DFT results

InMn3Cs2F12 (R-3m, rhombohedral); r2SCAN+U; states at the Fermi level 0.015 per eV per atom
FeTeS (Pmn21), at 300 K; r2SCAN; frequency below which heat is carried in 100 nm grains (50%) 99 cm-1; frequency below which heat is carried in 100 nm grains (90%) 221 cm-1
Zr3Al on amorphous Al2O3; r2SCAN (remark: a learned potential made the glass; this method failed a lab check: effective work function on HfO₂); effective work function 3.62 eV
MgHfO3 (R3c); r2SCAN; net moment 0.00 μB/atom
BaScSe2F (P4/mmm); r2SCAN; mean longitudinal polar phonon 33 meV
NbHf (Imma, orthorhombic); r2SCAN; interband ε2 (3 eV) 17; interband ε2 (5 eV) 12
C54-TiSi2(010) contact on Si(001) with In_Si at the interface, 1.35×10¹⁴/cm²; r2SCAN (remark: an idealized interface; this method failed its lab check); electron barrier 0.29 eV; hole barrier 0.49 eV
YGaCO (R-3m); r2SCAN (remark: without LO-TO splitting); top optical phonon 666 cm-1